tetragonal GaCuSr2O3S (P4/nmm) by r²SCAN → average on-site force constant of Sr 120 N/m, average on-site force constant of Cu 41 N/m, average on-site force constant of Ga 292 N/m, average on-site force constant of O 161 N/m, average on-site force constant of S 108 N/m
monoclinic AgPtSr (P21/c) by r²SCAN → cell volume per atom 23.6 Å³ per atom
tetragonal ZrHfC2 (P4/mmm) by r²SCAN → calculated E_gap 0.00 eV
cubic ZnAuHfMg (F-43m) by r²SCAN → Hf-5d N(EF) per eV per Hf atom 0.73, Au-5d N(EF) per eV per Au atom 0.11, Zn-3d N(EF) per eV per Zn atom 0.009
Mg3Pd12Ag (P4/mmm) by r²SCAN → electric field gradient Vzz at Ag 0.29 ×10²¹ V/m², electric field gradient asymmetry η at the silver nucleus 0.00
hexagonal BN (P-6m2), n-type conduction by r2SCAN with spin–orbit coupling → thermopower at 300 K for a doping level of 1e+18 cm⁻³ -660 μV K⁻¹, thermopower at 300 K for a doping level of 1e+19 cm⁻³ -462 μV K⁻¹, thermopower at 300 K for a doping level of 1e+20 cm⁻³ -266 μV K⁻¹, thermopower at 300 K for a doping level of 1e+21 cm⁻³ -97 μV K⁻¹
Ba0.5Sr0.5Zr0.5Ti0.5O3/lanthanum scandate heterojunction, strained to Ba0.5Sr0.5Zr0.5Ti0.5O3 (001) by a dielectric-dependent hybrid with spin–orbit coupling (remark: this method failed a lab check: barrier for electrons) → barrier height for electrons going from Ba0.5Sr0.5Zr0.5Ti0.5O3 to LaScO3 1.959 eV
glassy In0.4Ga0.33Zn0.27Ox by r2SCAN+rVV10 (remark: a learned potential made the glass; this method failed its lab check; its conductivities tend to be low) → Allen-Feldman thermal conductivity at 300 K 0.765 W/m-K, α(300 K) 0.300 mm²/s
orthorhombic Al4GaAsSb4 (Imm2), at 3 GPa by HSE06 → calculated lowest direct bandgap 1.422 eV
tetragonal AlCo5Ti2B2 (P4/mbm) by r²SCAN → cell volume per atom 10.4 Å³ per atom
hexagonal AlSc4N3 (P63/mmc), wavelength: 450, thickness: 10 by r²SCAN → lowest of the three principal plasma energies 1.00 eV, Ep,mid/Ep,max of the three principal plasma energies 1, reflectivity at 450 nm 29 %, −Re(ε)/Im(ε) at a wavelength of 450 nm 0.00, CIELAB lightness 63, a* 4
Ba2GaSnN (P21/m), (012) surface by r²SCAN → E_vac − EF 2.84 eV
rhombohedral CrMn2GeS6 (R3) by PBEsol → mean density of states in a window of roughly ±0.2 eV centred on EF 0.487 states/eV per atom, spin polarization ratio near the Fermi energy -76.78 %, shear modulus (VRH average) 62.64 GPa, E_Hill 157.8 GPa, elastic stiffness constant C11 192.2 GPa, elastic stiffness constant C12 66.51 GPa
scheelite-type ZrSiO4 by HSE06 → ε∞ 4.02, index of refraction (n) 2.01, birefringence δ 0.010, R (below Eg) 0.112, optical polarizability 7.08 Å³ per formula unit [experiment: ZrSiO4 (zircon): refractive index = 1.923 (at 589 nm, birefringent); ZrSiO4 (zircon, I41/amd): electronic permittivity = 3.84 (above 10^12 Hz), size of the birefringence = 0.059 (at 589 nm)]
glassy La0.62Si0.23Hf0.09Al0.06O1.66 by r2SCAN+rVV10 (remark: a learned potential made the glass) → ρ 5.65 g cm⁻³
glassy Al0.66La0.34O1.5 by r2SCAN+rVV10 (remark: a learned potential made the glass) → ρ 4.56 g cm⁻³